Calculated properties

Within HSE, SrGa2 (P6/mmm) (using the LaGa2 cell parameters) is found to have a density of states within about 0.2 eV of the Fermi level of 0.416 states/eV per atom and a mean Fermi velocity of 5.580 10⁵ m/s.
Within GGA-PBEsol, LaZrPd2 (P4/mmm) is found to have a density of states within about 0.2 eV of the Fermi level of 1.044 states/eV per atom, a Drude plasma energy (mean over directions) of 5.090 eV, a Drude plasma energy (in the basal plane) of 5.446 eV, a Drude plasma energy (along c) of 4.292 eV, a resistivity times mean free path, ρλ (mean over directions) of 9.343 10⁻¹⁶ Ω m² and a resistivity times mean free path, ρλ (in the basal plane) of 8.497 10⁻¹⁶ Ω m².
Within GGA-PBEsol, Sr2Co3Ag4 (Fmmm) (remark: not the ground state) is found to have a density of states within about 0.2 eV of the Fermi level of 0.725 states/eV per atom, a spin polarisation near the Fermi level of -58.58 % and a largest spin moment on one atom of 1.506 μB.
L12 Pt3Ag (Pm-3m) (-1% uniaxial strain along [110]) was studied in WC (remark: doubtful), where its density of states within about 0.2 eV of the Fermi level equals 0.941 states/eV per atom.
UNi4In (F-43m) (+0.5% uniaxial strain parallel to [110]) was studied in GGA-PBEsol, where its density of states within about 0.2 eV of the Fermi level equals 1.520 states/eV per atom, its spin polarisation near the Fermi level equals 27.05 %, its largest spin moment on one atom equals 0.265 μB, its energy relative to the unstrained cell equals 0.220 meV/atom and its uniaxial stress, positive in tension equals 0.864 GPa.
Within GGA-PBEsol, Ti3ReNi2 (P4/mmm) (+1.5% uniaxial strain along [100]) is found to have a density of states within about 0.2 eV of the Fermi level of 1.077 states/eV per atom, an energy relative to the unstrained cell of 1.829 meV/atom and a uniaxial stress, positive in tension of 2.552 GPa.
Within rev-vdW-DF2, a nanosheet of Hf2ZrNbS8 (Pm) (2L) is found to have a density of states within about 0.2 eV of the Fermi level of 0.348 states/eV per atom.
Within LDA (VWN), Mn3CdN (Pm-3m) (remark: not the ground state) is found to have a density of states within about 0.2 eV of the Fermi level of 0.922 states/eV per atom, a spin polarisation near the Fermi level of -23.00 % and a largest spin moment on one atom of 2.824 μB.